Simulation summary

formula & symmetry & system & theory & remark & result & experiment \\
\hline
scacchite (MnCl2) & R-3m & element: Mn & r²SCAN+U+V & - & average linear-response Hubbard U (r2SCAN) 4.00 eV; mean linear-response V (metal–ligand, r2SCAN) -0.02 eV & - \\
TaPt & Pmma & - & GGA-PBE & - & ρ_calc 18.93 g/cc; formation energy with respect to competing phases 17 meV/atom; E_coh 7.46 eV/atom; total DOS at the Fermi energy 0.84 per eV per atom & - \\
RbMgAlF6 & Imma & - & r²SCAN & - & high-frequency dielectric constant 1.93 & - \\
Tl2PdBr3F & Amm2 & - & r²SCAN+rVV10 & - & ρ_calc 6.53 g/cc; formation energy with respect to competing phases 21 meV/atom; E_coh 3.04 eV/atom & - \\
RbWO3 & Pm-3m & - & r²SCAN & - & E_form -2.22 eV/atom & - \\
Sn(NH2)2F2 & C2/m & - & HSE06+D3 & - & theoretical E_gap 4.82 eV & - \\
TlC7F & P3 & - & r²SCAN+rVV10 & - & total magnetic moment per atom 0.00 Bohr magnetons per atom & - \\
hexagonal Na3Sb & - & (0001) plane strained biaxially by +2% & GW (G₀W₀@PBE) & - & theoretical direct gap Eg,dir 0.858 eV & Na3Sb (hexagonal, Na3As type, P63/mmc): band gap = 1.1 eV (n-type) \\
CsSiBS4 & I-4 & - & r²SCAN & - & mean atomic volume 26.6 Å³ per atom & - \\
LiZnAl3P4 & P-4m2 & - & r²SCANh & - & total magnetic moment per atom 0.00 Bohr magnetons per atom & - \\
NaLiAgSn & F-43m & - & isotropic Eliashberg theory in PBEsol & - & isotropic Eliashberg Tc 0.0 K & - \\
Hf3SSe5 & Cm & sheet, 2 layers & PET-OMAD-S+D3(BJ) (machine-learned potential) & - & energy of cleavage 0.74 J m⁻² & - \\
TiO2 & I4/mmm & - & r²SCAN & - & ρ_calc 3.73 g/cc; formation energy with respect to competing phases 44 meV/atom; E_coh 6.74 eV/atom & TiO2 (rutile, P42/mnm): density = 4.26 g/cm³ (specific gravity), cohesive energy = 6.63 eV per atom \\
RbNaCdSe2 & P3m1 & - & r²SCAN+rVV10 & - & mean atomic volume 29.3 Å³ per atom & - \\
AlAs & - & uniaxial strain ε = +0.5% along [001] & PBE+D3 & doubtful & electron effective mass 0.32 m₀ & unstrained AlAs (F-43m): electron mass = 0.71 m_e (low temperature) \\
MgO & - & (001) plane strained biaxially by +1.2% & rigid-ion Morse (force field) & - & elastic strain energy 2.637 meV/atom; average in-plane stress (σxx + σyy)/2 (tensile > 0) 3.582 GPa & - \\
InAl5N6 & P3m1 & (0001) plane strained biaxially by -1.6% & PET-OMAD-S (machine-learned potential) & - & mean atomic volume 11.0 Å³ per atom & - \\
L12 LuPt3 & Pm-3m & - & r²SCAN & without LO-TO splitting & highest Γ-point phonon frequency 166 1/cm & - \\
Li2ZnO2 & P42/nmc & - & HSE06 & - & theoretical minimum direct energy gap 4.33 eV & - \\
Mg2HgZnS4 & P4mm & - & GGA-PBEsol & - & mean atomic volume 18.0 Å³ per atom & - \\
EuBe2Ge2 & I4/mmm & - & r²SCAN & - & mean atomic volume 16.4 Å³ per atom & - \\
GaB3P4 & P-43m & - & GFN1-xTB (tight binding) & - & theoretical E_gap 0.16 eV & - \\
LiSn2 & P4/mmm & - & r²SCAN, from the optical spectrum & - & Drude plasma frequency 8.18 eV & - \\
K2SeF6 & P-3m1 & - & HSE06 & - & theoretical E_gap 5.26 eV & - \\
RbCuH2 & Immm & - & r²SCAN & - & ρ_calc 3.62 g/cc; formation energy with respect to competing phases -63 meV/atom; E_coh 2.52 eV/atom & - \\
TiMo & Imma & - & PBEsol with the coupling to phonons & - & Sommerfeld coefficient 9.16 mJ/(mol K²) & - \\
BeZnS2 & P3m1 & (0001) plane strained biaxially by +1.5% & GGA-PBEsol & - & bulk modulus B 79 GPa & - \\
MgAuGa & P-62m & - & the RPA on formation and cohesion (on PBEsol's orbitals) & - & cohesive energy E_coh from ACFDT-RPA 2.85 eV/atom; ΔEf^RPA -0.44 eV/atom & - \\
MgNb2Ni3Sn3 & I-4m2 & - & r²SCAN & - & mean atomic volume 18.0 Å³ per atom & - \\
Zr5MnGa3 & P63/mcm & - & r²SCAN & - & largest local moment 4.20 μB; saturation magnetic polarisation Js 0.00 T; magnitude of the spin polarisation P at the Fermi energy 0.0 %; energy by which FM order is favored over the best competing order -124 meV per magnetic atom & - \\
RaBaPb & Pm & - & r²SCAN+rVV10 & - & total magnetic moment per atom 0.00 Bohr magnetons per atom & - \\
Cu2AlBSe4 & I-4 & temperature: 300 & Boltzmann equation in PET-MAD, on a structure that the potential relaxed and DFT didn't & - & coherence (tunnelling) conductivity normalised to total κL at room temperature (BTE, MLIP force constants) 3 %; 4-phonon scattering normalised by total scattering for heat-transporting modes at room temperature (phonon Boltzmann equation, MLFF) 10 %; MLIP-BTE mean free path Λ50 at 50% thermal conductivity accumulation at room temperature 115.0 nm & - \\